First-principles data

At the r²SCAN level, La3Pd7Ga2 in I4/mmm shows a La 5d contribution to N(E_F) in states per eV per La atom of 0.61, a La 4f contribution to N(E_F) in states per eV per La atom of 0.048, a Pd 4d contribution to N(E_F) in states per eV per Pd atom of 0.18, a Ga 4s contribution to N(E_F) in states per eV per Ga atom of 0.040 and a Ga 4p contribution to N(E_F) in states per eV per Ga atom of 0.42.
At the r2SCAN+rVV10 level, Ca2Cu2AsSb in P-6m2 shows a formation energy from the elements of -0.84 eV/atom.